| compound | theory | remark | result |
|---|---|---|---|
| Cu3NbSe4(110) [P-43m] with a BiOCl(001) [P4/nmm] overlayer, lattice match 2 | r²SCAN+rVV10 | - | ideal work of separation 0.358 J/m^2; shortest nearest-neighbor distance across the interface 2.27 angstrom; interface dipole potential step ΔV -0.479 eV |
| R-3m RbSmO2(0001) on Cmc21 Ag2GeS3(100) | r²SCAN+rVV10 | - | ideal work of separation 0.297 J/m^2; shortest nearest-neighbor distance across the interface 3.43 angstrom; interface dipole potential step ΔV -2.69 eV |
| PbF2(110) [Fm-3m] with an Au(110) [Fm-3m] overlayer | r²SCAN+rVV10 | this method failed a lab check: work of separation | ideal work of separation 0.647 J/m^2 |
| TiN(100) [Fm-3m] with a LaPb3(100) [Pm-3m] overlayer | r²SCAN+rVV10 | - | ideal work of separation 1.16 J/m^2; shortest nearest-neighbor distance across the interface 2.73 angstrom; contact potential difference Φ(LaPb3) − Φ(TiN) 0.527 eV |
| PdSe2(001) [Pbca] with a Ni3Se2(10-11) [R32] overlayer | r²SCAN+rVV10 | this method failed a lab check: work of separation | ideal work of separation 0.92 J/m^2 |
| CaO(100) [Fm-3m] with a SiO2(001) [P41212] overlayer | r²SCAN+rVV10 | - | ideal work of separation 2.45 J/m^2; shortest nearest-neighbor distance across the interface 1.72 angstrom; interface dipole potential step ΔV 5.30 eV |
| MgI2(0001) [P-3m1] with an YbSi2(10-11) [P6/mmm] overlayer, lattice match 2 | r²SCAN+rVV10 | this method failed a lab check: work of separation | ideal work of separation 0.238 J/m^2 |
| AlAs(110) [F-43m] with a La2Si2O7(011) [P21/c] overlayer | r²SCAN+rVV10 | - | ideal work of separation 0.85 J/m^2; shortest nearest-neighbor distance across the interface 1.80 angstrom; interface dipole potential step ΔV -1.12 eV |
| Hf2Te(001) [C2/m] with a MgAu(110) [Pm-3m] overlayer | r²SCAN+rVV10 | - | ideal work of separation 1.17 J/m^2; shortest nearest-neighbor distance across the interface 2.84 angstrom; contact potential difference Φ(MgAu) − Φ(Hf2Te) 0.76 eV |
| Ag(001)/TiO2-terminated SrTiO3(001) | r²SCAN+rVV10 | this method failed a lab check: a work of adhesion's change between two substrates | ideal work of separation 0.91 J/m^2; W_ad (capped at 2γ_metal) 0.91 J/m^2; wetting angle θ 108 degrees |
| F-43m BN(110) on P63mc GaN(11-20) | r²SCAN+rVV10 | - | ideal work of separation 0.84 J/m^2; shortest nearest-neighbor distance across the interface 1.56 angstrom; interface dipole potential step ΔV 0.51 eV |
| NaNO3(10-14) [R-3c] with a MgS(100) [Fm-3m] overlayer | r²SCAN+rVV10 | - | ideal work of separation 0.331 J/m^2; shortest nearest-neighbor distance across the interface 2.22 angstrom; interface dipole potential step ΔV 0.687 eV |
| OsAs2(001) [Pnnm] with a Ti2GaN(0001) [P63/mmc] overlayer, lattice match 2 | r²SCAN+rVV10 | this method failed a lab check: work of separation | ideal work of separation 4.76 J/m^2 |
| Cr(110) on CaMoO4(001) (scheelite structure) | r²SCAN+rVV10 | this method failed a lab check: a work of adhesion's change between two substrates | ideal work of separation 1.82 J/m^2; W_ad (capped at 2γ_metal) 1.82 J/m^2; wetting angle θ 115 degrees |
| MoS2(0001) [P63/mmc] with a SrIn2P2(0001) [P63/mmc] overlayer | r²SCAN+rVV10 | - | ideal work of separation 0.56 J/m^2; shortest nearest-neighbor distance across the interface 2.71 angstrom; interface dipole potential step ΔV -0.70 eV |
| AgScO2(0001) [R-3m] with an AgAlO2(10-10) [P63/mmc] overlayer | r²SCAN+rVV10 | - | ideal work of separation 1.12 J/m^2; shortest nearest-neighbor distance across the interface 2.08 angstrom; interface dipole potential step ΔV 0.76 eV |
| Si2CN4(100) [Aea2] with a ScAlO3(100) [Pnma] overlayer | r²SCAN+rVV10 | - | ideal work of separation 1.74 J/m^2; shortest nearest-neighbor distance across the interface 1.63 angstrom; interface dipole potential step ΔV -1.08 eV |
| Tl2PtCl6(111) [Fm-3m] with a K3Sb(0001) [P63/mmc] overlayer | r²SCAN+rVV10 | - | ideal work of separation 0.739 J/m^2; shortest nearest-neighbor distance across the interface 2.90 angstrom; interface dipole potential step ΔV -2.98 eV |
| GaSe(0001) [P63/mmc] with a TaB2(10-12) [P6/mmm] overlayer | r²SCAN+rVV10 | this method failed a lab check: work of separation | ideal work of separation 0.983 J/m^2 |
| Pnnm FeP2(001) on P31c Si3N4(10-10) | r²SCAN+rVV10 | - | ideal work of separation 2.08 J/m^2; shortest nearest-neighbor distance across the interface 1.74 angstrom; interface dipole potential step ΔV 0.71 eV |
| PbClF(001) [P4/nmm] with a W(100) [Im-3m] overlayer | r²SCAN+rVV10 | this method failed a lab check: work of separation | ideal work of separation 1.39 J/m^2 |
| AgAlTe2(101) [I-42d] with a RbO(011) [Immm] overlayer, lattice match 3 | r²SCAN+rVV10 | - | ideal work of separation 0.247 J/m^2; shortest nearest-neighbor distance across the interface 3.52 angstrom; interface dipole potential step ΔV -2.39 eV |
| Th3Sb4(110) [I-43d] with a Nb4O5(100) [P42/nmc] overlayer | r²SCAN+rVV10 | this method failed a lab check: work of separation | ideal work of separation 2.68 J/m^2 |
| Mo(110)/Y2SiO5(001) | r²SCAN+rVV10 | this method failed a lab check: a work of adhesion's change between two substrates | ideal work of separation 1.42 J/m^2; W_ad (capped at 2γ_metal) 1.42 J/m^2; wetting angle θ 125 degrees |
| CuGaS2(101) [I-42d] with a Ba2MgWO6(110) [Fm-3m] overlayer | r²SCAN+rVV10 | - | ideal work of separation 0.519 J/m^2; shortest nearest-neighbor distance across the interface 1.64 angstrom; interface dipole potential step ΔV -2.02 eV |
| Ni3Sn4(001) [C2/m] with an Ag(100) [Fm-3m] overlayer | r²SCAN+rVV10 | - | ideal work of separation 2.12 J/m^2; shortest nearest-neighbor distance across the interface 2.77 angstrom; contact potential difference Φ(Ag) − Φ(Ni3Sn4) -0.08 eV |
| AgAlTe2(110) [I-42d] with an InAs(110) [F-43m] overlayer | r²SCAN+rVV10 | - | work of separation W_sep 1.07 J/m^2; distance between the closest film and substrate atoms 2.45 angstrom; interfacial dipole shift -0.14 eV |
| PbCl2(001) [Pnma] with a Cu3Al(100) [Pmmn] overlayer | r²SCAN+rVV10 | this method failed a lab check: work of separation | ideal work of separation 0.49 J/m^2 |
| I4/mmm In(101) on I4/mcm Zr2Ni(110), fit 4 | r²SCAN+rVV10 | - | ideal work of separation 2.89 J/m^2; shortest nearest-neighbor distance across the interface 2.63 angstrom; contact potential difference Φ(In) − Φ(Zr2Ni) 0.342 eV |
| HgI2(001) [P42/nmc] with a TiH2(101) [I4/mmm] overlayer | r²SCAN+rVV10 | this method failed a lab check: work of separation | ideal work of separation 0.28 J/m^2 |
| Ca2Ga2O5(010) [Ima2] with a NiSi2(110) [Fm-3m] overlayer | r²SCAN+rVV10 | this method failed a lab check: work of separation | ideal work of separation 1.33 J/m^2 |
| HfSiO4(100) [I41/amd] with a V2AlC(10-10) [P63/mmc] overlayer | r²SCAN+rVV10 | this method failed a lab check: work of separation | ideal work of separation 0.76 J/m^2 |